DFT results

| Formula | Space group | Method | Remark | Enthalpy of formation [eV atom⁻¹] | expt. |
|---|---|---|---|---|---|
| Al2InScO6 | P-3m1 | DFT-PBEsol | - | -2.88 | - |
| Al2Au6Pd | C2/m | DFT (r2SCAN) | - | -0.30 | - |
| CrPdSe4 | Imma | DFT (r2SCAN) | - | -0.45 | - |
| Y2AsP | P4/mmm | DFT (r2SCAN) | - | -1.86 | - |
| SnNi2Co2Si | Pmc2_1 | DFT-PBEsol | - | -0.27 | - |
| ZrNb4B6 | Cmmm | MS0 | doubtful: it includes the strain energy of another functional's geometry | -0.79 | - |
| BaSr4InAl5 | P-6m2 | DFT (r2SCAN) | - | -0.33 | - |
| GaAu2Mg3 | P4/mmm | DFT (r2SCAN) | - | -0.45 | - |
| AuNi4La2Si3 | P-4m2 | DFT (r2SCAN) | - | -0.65 | - |
| Ru4Nd3Ge13 | Pm-3n | DFT (r2SCAN) | - | -0.42 | - |
| SnCu2Tl2Te4 | Ibam | hybrid DFT (HSE06) | - | -0.25 | - |
| Cs2Zn3PuF12 | C2/m | r2SCAN+U | - | -3.05 | - |
| aluminum telluride | I4_1md | MS1 | - | -0.50 | Al2Te3 (phase not stated): formation enthalpy = -318.8 kJ/mol (298 K) |
| Cr2InFeO8 | C2/m | r2SCAN+U | - | -1.72 | - |
| Ce2N2Se | P-3m1 | r2SCAN+D3(BJ)-ATM+SOC | doubtful: it includes the strain energy of another functional's geometry | -1.93 | - |
| InCu6Cd | P-6m2 | r2SCAN-L | - | 0.03 | - |
| NiCoFe | P4/mmm | MACE-MPA-0 (machine-learned potential) | - | 0.01 | - |
| Ge8Bi2AsP3 | Pm | DFT-PBEsol | - | 0.11 | - |
| K3CrH6 | Fm-3m | BLYP | doubtful: it includes the strain energy of another functional's geometry | -0.33 | - |
| Cs2Na3H5 | C2/m | DFT (r2SCAN) | - | -0.24 | - |
| FeRbF6 | R-3m | DFT-PBEsol | - | -2.19 | - |
| Ru2PbO6 | P-31m | DFT (r2SCAN) | - | -1.17 | - |
| Zn4CuLiLa2 | Amm2 | DFT (r2SCAN) | - | -0.26 | - |
| In4Au4La3 | Immm | DFT (r2SCAN) | - | -0.76 | - |